Simulation summary

Formula  Symmetry  Method  Mean distance between the copper site and the 4 closest atoms [angstrom]
CuCd2InS4  Cm  r²SCAN  2.349